Calculated properties

Pd2PbSb [P-6m2] was studied in DFT-LDA, where its magnetic moment per formula unit equals 0.00 μB.
Within r2SCAN+U, Mn2O3(OH) [Ima2] is found to have a net magnetic moment of 0.00 μB per formula unit.
Eu2(CN2)F2 [I4/mmm] was studied in r2SCAN meta-GGA (remark: the magnetic order is undecided), where its magnetic moment per formula unit equals 14.0 μB.
YOBr2 [C2/m] was studied in r2SCAN+rVV10, where its total magnetic moment equals 0.00 μB/formula unit.
Zr5Cu3 [P4/mmm] was studied in r2SCAN meta-GGA, where its magnetic moment equals 0.78 μB/formula unit.
Al3V3O8 [R-3m] was studied in r2SCAN meta-GGA (remark: the magnetic order is undecided), where its net moment per formula unit equals 0.00 μB.
Within r2SCAN+U, O3-lithium chromium oxide is found to have a magnetic moment of 0.00 μB/formula unit.
Within r2SCAN meta-GGA, GdCo4B [P6/mmm] is found to have a magnetic moment of 2.54 μB per formula unit.
K2Ag2SnTe4 [Fmm2] was studied in r2SCAN+rVV10, where its magnetic moment equals 0.00 μB per formula unit.
Within r2SCAN+rVV10, NaAg2BiCl6 [R-3] is found to have a magnetic moment of 0.00 μB per formula unit.
Within r2SCAN meta-GGA, CuGe3 [Cmmm] is found to have a magnetic moment of 0.00 μB/formula unit.
Within r2SCAN meta-GGA, CsBaLuF6 [R3] is found to have a total spin moment per formula unit of 0.00 μB.
Within DFT-LDA, NbIrTiAl [F-43m] (remark: not the ground state) is found to have a net magnetic moment of 1.19 μB/formula unit.
BaSrPI [R3m] was studied in r2SCAN meta-GGA, where its magnetic moment equals 0.00 μB per formula unit.
Li4Sr3Mg13P4 [P4/nmm] was studied in r2SCAN meta-GGA, where its net magnetisation equals 0.00 μB per formula unit.
Within r2SCAN meta-GGA, La3Pd4Se [P4/mmm] is found to have a total spin moment per formula unit of 0.00 μB.